{"formula": "Ag₂CoCl₄", "sg": "I-42m, No. 121", "xc": "r2SCAN+U+rVV10", "depth of the opposite-spin VBM below the overall VBM [eV]": 0.04, "spin splitting between the conduction band edges [eV]": 0.04}
{"formula": "K8Sb2Po", "sg": "Immm", "case": "121Sb Mössbauer spectrum", "xc": "r2SCAN+rVV10", "δ(Sb) relative to InSb [mm/s]": 1.10, "signed quadrupole coupling constant (QCC) of Sb [mm/s]": 2.43, "EFG tensor eigenvalue Vzz for Sb [×10²¹ V/m²]": -5.55, "(Vxx − Vyy)/Vzz at the Sb site": 0.17}
{"formula": "MgTaIr₂", "sg": "P4/mmm, No. 123", "xc": "PBEsol+SOC", "remark": "without LO-TO splitting", "highest optical phonon frequency at Γ [cm-1]": 350}
{"formula": "Mg₂PtPd₃(010) surface", "sg": "Cmmm, No. 65", "case": "18.2 Å slab", "xc": "HSEsol", "calculated Eg [eV]": 0.00}
{"formula": "GaScIn₂N₄", "sg": "Cmmm, No. 65", "xc": "HSE06", "minimum optical phonon frequency ω_min at the Γ point (imaginary modes negative) [cm-1]": -53.78}
{"formula": "lead pyroantimonate (Pb₂Sb₂O₇)", "sg": "Imma, No. 74", "xc": "DD-RSH-CAM", "calculated Eg [eV]": 3.94}
{"formula": "Co₂TaSi₂", "sg": "I4/mmm, No. 139", "xc": "WC", "average volume per atom [Å3/atom]": 12.5}
{"formula": "Ti₆In₂N", "sg": "P4/mmm, No. 123", "case": "Ga_In defect, 1 out of 8", "xc": "PBEsol", "mean density of states in a window of roughly ±0.4 eV centred on EF [states/eV per atom]": 1.108}